DFT results

W2O11P2 (Pnma), T = 600 K
functional: DFT (r2SCAN)
wavenumber below which modes carry 50% of the heat in a polycrystal with 100 nm grains: 74 1/cm
wavenumber below which modes carry 90% of the heat in a polycrystal with 100 nm grains: 394 1/cm

CoGa2O4 (Fd-3m)
functional: DFT (r2SCAN)
enthalpy of formation: -1.8 eV per atom

Ga2Pt3Ca (P6/mmm)
functional: DFT (r2SCAN)
reflectance at 450 nm: 68 %
reflectance at 550 nm: 62 %
reflectance at 633 nm: 64 %
reflectance at 650 nm: 65 %

AuCuSe3 (Pnma)
functional: hybrid DFT (HSE06)
calculated band gap: 0.0 eV

F-43m ZnSe(110) on Fd-3m Ge(110), fit 2
functional: r2SCAN+rVV10
remark: this method missed its lab check
VBO (ZnSe relative to Ge): -1.40 eV
CBO (ZnSe relative to Ge): 0.01 eV
experiment: the interface of Ge with ZnSe: valence band offset 1.4 eV (Ge's edge is the higher, photoemission), conduction band offset 0.51 eV (in size, average value, amorphous and crystalline Ge, photoemission)

Ag2Cu3 (P4/mmm), (101) surface, 8.3 Å film
functional: hybrid DFT (HSE06)
remark: doubtful
density of electronic states g(E) within roughly 0.2 eV on either side of the Fermi level: 0.268 states/eV per atom

CuNiH3 (Pm-3m), on the lattice of LiNiH3
functional: MS1
net magnetization: 0.0 μB per atom

SiAsH (Pm)
functional: r2SCAN+rVV10
volume per atom: 17 Å³/atom

Co6Ta6Si (Cm)
functional: r2SCAN+DMFT at 600 K with a fixed double counting
percentage of magnetic-ion-derived states at the poorer edge of the DMFT gap Eg, reported as 0 if Eg is zero or set by a wide band: 0.00 %

CdSbAsO6 (P-31c)
functional: DFT (r2SCAN)
ab-plane effective electron mass: 0.26 m_0
electron effective mass me* along the c direction: 0.32 m_0

C19H14Cl3N2ORh (P-1)
functional: r2SCAN+rVV10
E above hull: 259 meV/atom
cohesive energy of the solid: 5.13 eV per atom
calculated density: 1.87 g/cc

Na2Sn(PO4)2 (P-3)
functional: DFT (r2SCAN)
density of states effective mass for electrons: 0.63 m_0
effective density of states in the conduction band at 300 K: 1.3e+19 per cm³
energy separation to the next conduction band: 2.10 eV
hole effective mass: 4.8 m_0
m*_DOS,h: 9.1 m_0
effective density of states for holes at T = 300 K: 6.9e+20 per cm³

Cu3NbSeS3 (R3m)
functional: r2SCAN + spin-orbit coupling
S (undoped, 900 K): 86 μV K⁻¹

C2 Ni5Ge3(100) on P-3m1 BaMg2Sb2(10-11)
functional: r2SCAN+rVV10
remark: this method failed a lab check: work of separation
work of separation per unit area: 1.63 J m⁻²

LuVRu4Sn2 (P4/mmm)
functional: DFT (r2SCAN)
shear modulus G: 110 GPa
Young's modulus: 280 GPa

PoO4Te (C2/c)
functional: hybrid DFT (HSE06)
calculated band gap: 3.8 eV